Calculated properties

crystal & space group & system & theory & remark & result \\
\hline
monoclinic SiC (carborundum) & C2/m, #12 & - & GFN1-xTB (tight binding) & - & lowest optical phonon at the zone centre (negative if imaginary) 207.9 cm⁻¹ \\
orthorhombic CuTiS$_{2}$ & Fdd2, #43 & - & r2SCAN+rVV10 & - & energy of formation -1.07 eV/atom \\
orthorhombic HoNiC$_{2}$ & Amm2, #38 & - & r2SCAN & - & unscreened plasma energy of free electrons 3.27 eV; least unscreened plasma energy over polarisations 1.93 eV; lowest plasmon 16.79 eV; interband onset 0.43 eV; sunlight absorbed by an opaque piece 57 %; daylight through a 10 nm film 33 % \\
tetragonal Ag$_{2}$CdO$_{4}$ & I4$_{1}$/amd, #141 & p-type conduction & r2SCAN with spin–orbit coupling & The undoped crystal's own electrons and holes change the coefficient by 10 μV/K or more up to 10¹⁸ per cm³ at 600 K and up to 10²⁰ at 900 K, and the second set's often at heavier doping and lower temperature too. Those values, of which some even have their sign reversed, hang on the gap, and on giving electrons and holes the same relaxation time. r2SCAN usually makes a gap too narrow. HSE06 gives these bands a gap of 1.99 eV & Seebeck coefficient at 900 K (doping 1e+18 per cm³) -170 μV/K; Seebeck coefficient at 900 K (doping 1e+19 per cm³) 145 μV/K; Seebeck coefficient at 900 K (doping 1e+20 per cm³) 451 μV/K; Seebeck coefficient at 900 K (doping 1e+21 per cm³) 268 μV/K \\